Formula & Space group & Case & measured & Method & Remark & Result \\
\hline
Ru7B3 & P63mc & - & - & r²SCAN & - & mean on-site force constant Φ$_{ii}$ of Ru 211 N/m; mean on-site force constant Φ$_{ii}$ of B 166 N/m \\
SrAl2H2 & P-3m1 & on the lattice of SrGa2H2 & - & r²SCAN & doubtful & intrinsic resistivity at 300 K 25.5 μΩ cm \\
Ti$_{4}$Pd$_{3}$Cu$_{4}$ & Immm & - & - & r²SCAN & - & mean atoms-in-molecules (AIM) basin volume for Ti 10.3 Å^3; mean atoms-in-molecules (AIM) basin volume for Pd 19.0 Å^3; mean atoms-in-molecules (AIM) basin volume for Cu 14.3 Å^3 \\
Ba$_{2}$CaYTe$_{4}$ & P2/m & - & - & r2SCAN+rVV10 & - & barium 5p occupation number per atom 6.0; occupied Ba 5p band centre relative to E$_{F}$ -14.76 eV; yttrium 4d occupation number per atom 2.0; tellurium 5s occupation number per atom 1.8; occupied Te 5s band centre relative to E$_{F}$ -12.01 eV; tellurium 5p occupation number per atom 5.2 \\
ZnIn3PTeSe3 & P1 & - & - & HSE06 & - & largest normal-mode wavenumber at the simulation cell's Brillouin-zone center 330.0 cm-1; mixing energy relative to ZnIn$_{3}$PTe$_{4}$ and ZnIn$_{3}$PSe$_{4}$ in the P1 structure 5.116 meV per atom \\
Pd$_{2}$Se$_{3}$ & Cmcm & - & - & r2SCAN+rVV10 & - & elastic stiffness C11 78.6 GPa; elastic stiffness C12 21.7 GPa; elastic stiffness C13 47.6 GPa; elastic stiffness C22 33.2 GPa; elastic stiffness C23 13.5 GPa; elastic stiffness C33 83.6 GPa \\
C$_{10}$H$_{14}$MgN$_{4}$O$_{8}$ & P$\bar{1}$ & at 2 GPa & - & r2SCAN+rVV10 & doubtful & direction-averaged hole mass m$_{h}$ (harmonic mean) 4.382 m_e \\
Zr$_{5}$SiBi$_{3}$ & P6$_{3}$/mcm & - & - & r²SCAN & - & Fermi-level density of states g(E$_{F}$) in the presence of SOC 0.50 per eV per atom \\
Mg$_{3}$RhGa$_{2}$ & Immm & - & - & r²SCAN & - & compression modulus 74 GPa \\
Y$_{3}$PtAu$_{2}$In$_{3}$ & P$\bar{6}$2m & - & - & r²SCAN & - & E$_{f}$ -0.98 eV/atom \\
RhSbS & P213 & electrons & - & r2SCAN + spin-orbit coupling & The undoped crystal's own electrons and holes change the coefficient by 10 μV/K or more up to 10¹⁹ per cm³ at 900 K, and the second set's often at heavier doping and lower temperature too. Those values hang on the gap, and on giving electrons and holes the same relaxation time. r2SCAN usually makes a gap too narrow. HSE06 gives these bands a gap of 1.43 eV & 300 K Seebeck coefficient when doped to 1e+18 carriers per cubic centimeter -708 uV/K; 300 K Seebeck coefficient when doped to 1e+19 carriers per cubic centimeter -510 uV/K; 300 K Seebeck coefficient when doped to 1e+20 carriers per cubic centimeter -313 uV/K; 300 K Seebeck coefficient when doped to 1e+21 carriers per cubic centimeter -130 uV/K \\
germanium ditelluride & Ibam & - & - & r2SCAN+rVV10 & - & wavelength of the reflectance dip 410 nm; reflectance at the local minimum of the reflection spectrum 28 % \\
CsTi3F9 & C2/m & - & - & r2SCAN+U & - & resistivity–mean free path product along the worst axis 849 ×10⁻¹⁶ Ω m²; current spin polarization 100 % \\
Ba$_{2}$LaAsO$_{6}$ & Fm$\bar{3}$m & - & - & r²SCAN & - & ratio of bulk to shear moduli (K/G) 2.15; longitudinal speed of sound 5.89 km/s; transverse elastic wave velocity v$_{t}$ 3.16 km/s; average acoustic velocity 3.53 km/s; Debye temperature 427 K; glass limit of κ$_{lat}$ 1.1 W/m-K \\
SrLaInO$_{4}$ & Pca2$_{1}$ & V$_{\mathrm{La}}$ & - & HSE06 & - & (3+/1+) transition level above the valence band 0.21 eV; (3+/1+) transition level below the conduction band 4.10 eV; (1+/0) donor level above the valence band 0.96 eV; (1+/0) donor level below the conduction band 3.35 eV \\
Si & Fd-3m & - & Si (adamantine, Fd-3m): band gap 1.12 eV (300 K) & HSE06 & - & calculated bandgap energy 1.13 eV \\
NaCl-type thulium phosphide & - & - & - & r²SCAN & - & elastic stiffness C11 227 GPa; elastic stiffness C12 30.6 GPa; elastic stiffness C44 56.6 GPa \\
Mn(SO4)Cl & C2/c & - & - & HSE06 & - & calculated bandgap energy 2.58 eV \\
TiTa$_{6}$W$_{2}$ & C2/m & - & - & r²SCAN & - & hyperbolic spectral bandwidth Δ(ħω) 0.00 eV; average interband dielectric loss factor ε″ over the 800–2500 nm band 43 \\
CaInGaO$_{4}$ & Cmcm & - & - & r²SCAN & - & mean atoms-in-molecules (AIM) basin volume for Ca 11.6 Å^3; mean atoms-in-molecules (AIM) basin volume for In 14.7 Å^3; mean atoms-in-molecules (AIM) basin volume for Ga 9.0 Å^3; mean atoms-in-molecules (AIM) basin volume for O 15.3 Å^3 \\
Ca$_{2}$ZrTiO$_{6}$ & P2$_{1}$/c & - & - & HSE06 & - & calculated bandgap energy 4.58 eV \\
ReGa$_{31}$Sb$_{24}$As$_{8}$ & Cm & - & - & r2SCAN+rVV10 & - & G-modulus 37 GPa; E-modulus 91 GPa \\
ScNiRhCu & Pmmm & - & - & r²SCAN & - & resistivity–mean free path product along the worst axis 15.5 ×10⁻¹⁶ Ω m² \\
Rb4SiTe4 & P42/nmc & - & - & r2SCAN+rVV10 & - & NN Si–Te separation 2.53 Å; NN Rb–Te separation 3.64 Å \\
bismuth & R$\bar{3}$c & - & - & r2SCAN+rVV10 & - & net spin moment 0.00 μB/atom \\
alpha-TeO2 & P41212 & - & a = 4.79 Å (α (paratellurite), single crystal) & r2SCANh & - & unit-cell edge length a 4.825 Å; unit-cell edge length c 7.711 Å \\
Zr$_{4}$Fe$_{4}$AlGa & C2/m & - & - & PBEsol & - & compression modulus 158 GPa \\
cubic LaZn (111) grown on rhombohedral NaRhO$_{2}$ (0001) & - & - & - & r2SCAN+rVV10 & - & smallest cross-interface atomic separation 2.36 Å; dipole-induced potential shift at the interface 2.42 eV \\
Te2SeSO8 & Cm & +1% uniaxial strain along [010], other dimensions held & - & PBEsol & doubtful & direction-averaged hole mass m$_{h}$ (harmonic mean) 2.817 m_e \\
BaNd$_{2}$ZnO$_{5}$ & I4/mcm & at 300 K & - & r²SCAN & - & κ$_{L}$ along a 3.0 W/m-K; phonon thermal conductivity along b 3.0 W/m-K; phonon thermal conductivity parallel to c 3.3 W/m-K \\
NbW2MoS8 & Pmm2 & - & - & r2SCAN+rVV10 & - & ħω_p 1.65 eV; r.m.s. Fermi speed 3.06 ×10⁵ m/s; ρλ 55.9 ×10⁻¹⁶ Ω m²; minimum plasma frequency 0.83 eV; maximum plasma frequency 2.21 eV; ρ × λ (best axis) 30.7 ×10⁻¹⁶ Ω m² \\
C$_{6}$H$_{6}$N$_{4}$O$_{4}$ & Cc & - & - & r2SCAN+rVV10 shifted to the HSE06 gap & - & refractive index in the long-wavelength limit 2.15; ε$_{∞}$ 4.62; index of refraction at 589 nm 2.71; double refraction at long wavelengths 1.044; Δn at 589 nm 1.858; direct optical absorption onset E$_{onset}$ at 1 μm⁻¹ 2.33 eV \\